Computed values

crystal & space group & case & functional & result \\
\hline
SrEuAg2Cu2Ge4 & C222 & - & DFT-HSE06 & mean density of states in a window of roughly ±0.2 eV centred on E_F 0.279 states/eV per atom; spin polarisation in the vicinity of the Fermi level 5.84 %; max. atomic spin moment m_s 6.928 μB \\
YPdAuAg & I-4m2 & - & GAM & mean density of states in a window of roughly ±0.2 eV centred on E_F 0.532 states/eV per atom; average Fermi velocity 4.496 10⁵ m/s; ħω_p (directional average) 4.498 eV; intraband plasma energy for polarisation parallel to the basal plane 4.753 eV; free-carrier plasma energy in the c direction 3.938 eV; ρ_0λ averaged over transport directions 14.25 10⁻¹⁶ Ω m² \\
Sr2WTiO6 & C2/m & -2.4% [100] uniaxial strain, lateral dimensions fixed & optB88-vdW & mean density of states in a window of roughly ±0.2 eV centred on E_F 0.278 states/eV per atom \\
La2Ni4Sb2CN & C2/m & -1.5% uniaxial strain along [010] & DFT-PBEsol & mean density of states in a window of roughly ±0.2 eV centred on E_F 0.734 states/eV per atom; energy difference ΔE with respect to the unstrained lattice 1.114 meV/atom; uniaxial stress σ (positive in tension) -1.502 GPa \\